crystal & symmetry & system & method & remark & workfunction [eV] & expt. \\
\hline
Fe2O3 (0001) surface & R-3c & 6.6-Å-thick slab & PBEsol & - & 4.0 & Fe2O3 (α, R-3c): work function 5.4 eV (single crystal, (0001) face, polished and annealed) \\
Tc2H (01-11) surface & P-3m1 & - & r2SCAN+rVV10 & - & 4.8 & - \\
Mg2Ni6B & Fm-3m & (111) surface & r2SCAN & - & 4.7 & - \\
CuZnAsBr & R3m & sheet, 1 layer & PBEsol & doubtful & 5.0 & - \\
orthorhombic CV2 (010) surface & - & 5.7-Å-thick slab & PBEsol & - & 3.6 & - \\
TaW & Imma & (010) surface, 4.6 Å film & LDA & - & 4.8 & - \\
NbMo (100) surface & Cmmm & 4.8-Å-thick slab & PBEsol & - & 3.7 & - \\
TiC & - & (001) film, about 13 Å thick, with Nb for the outermost Ti & PBE & - & 3.5 & - \\
Mg2Ga (211) surface & I4/mcm & - & r2SCAN & - & 3.8 & - \\
CsCl-type RhZn (210) surface & - & - & r2SCAN & - & 4.5 & - \\
BaPtSi & - & (001)-oriented slab, approximately 10 Å thick, indexed in the ordered unit cell, with Ag on the outermost Pt sites & LDA & - & 3.2 & - \\
YScAu (001) surface & Pnma & - & r2SCAN & - & 2.8 & - \\